First-principles data

the Fe13Si2 (101) surface (P-1) was studied in r²SCAN, where its electron work function equals 4.01 eV.